Calculated properties

optB88-vdW run on tetragonal AgSc₂AsSe₂ (space group I4̄m2) finished: volume of the conventional unit cell = 339.5 Å³, number of formula units Z = 2, volume per atom = 28.29 Å³